Sr3Ge2As4 [P21/c] by r2SCAN+rVV10 → bulk modulus of elasticity 48.7 GPa
strontium copper iridium oxide SrCuIrO5 [#15] by r²SCAN → bulk modulus of elasticity 102 GPa
calcium iridium oxide Ca4Ir6O19 [#197] by r²SCAN → bulk modulus of elasticity 89.5 GPa
Co5SbO8 [#15] by r2SCAN+U → bulk modulus of elasticity 165 GPa